orthorhombic Cl8O2Si3 (space group Pnma) by r2SCAN+rVV10 => average Bader charge of Si 3.15 e, average Bader charge of O -1.68 e, average Bader charge of Cl -0.76 e
NaLi2Sb3S6 (space group C2/m) by r²SCAN => mean atoms-in-molecules (AIM) basin volume for Na 9.4 Å3, mean atoms-in-molecules (AIM) basin volume for Li 4.0 Å3, mean atoms-in-molecules (AIM) basin volume for Sb 20.5 Å3, mean atoms-in-molecules (AIM) basin volume for S 30.1 Å3
orthorhombic In3Sc4Sn (space group Pmm2) by r²SCAN => electronic density of states at the Fermi level N(EF) 0.85 per eV per atom
hexagonal vanadium arsenide (VAs) (space group P6_3/mmc), (111) slab by r2SCAN+rVV10 => WF 4.82 eV
orthorhombic BiO8Sc2Ta (space group Cmmm) by r²SCAN => modulus of the scandium nuclear quadrupole coupling e²Qq/h 12.7 MHz, highest Sc NQR frequency 2.73 MHz, principal component of the electric field gradient at the tantalum site 24.7 ×10²¹ V/m², EFG asymmetry parameter η at the Ta site 0.56, modulus of the tantalum nuclear quadrupole coupling e²Qq/h 1892 MHz, highest Ta NQR frequency 392 MHz
YPd5Ag2 (space group I4/mmm) by r²SCAN => resistivity × MFP, worst axis 21.6 ×10⁻¹⁶ Ω m²
orthorhombic Fe2Pt (space group Pnma) by r2SCAN + spin-orbit coupling => magnetocrystalline anisotropy constant 1.53 MJ/m³, magnetocrystalline anisotropy (MCA) 0.19 meV per magnetic atom, magnetic anisotropy field HK 2.1 T, hardness parameter κ 0.75, theoretical limit of the magnetic energy product (BH)_max 675 kJ/m³, spin magnetisation 1.84 T
orthorhombic In10PtS10 (space group Pbam) by r2SCAN+rVV10 => occupied S 3p band center relative to the valence band maximum -2.65 eV